First-principles data

Formula  Symmetry  Functional  Intralayer electron effective mass [mₑ]  Electron density-of-states effective mass [mₑ]  Effective density of states at the conduction band edge at 300 K [cm⁻³]  Energy separation to the next conduction band of the same spin [eV]  Energy separation to the opposite-spin conduction band minimum [eV]  Hole effective mass [mₑ]
CaCo4(TeO3)4Cl2  C2/c  r2SCAN+U+rVV10  2.9  3.2  1.4e+20  0.00  0.06  7.2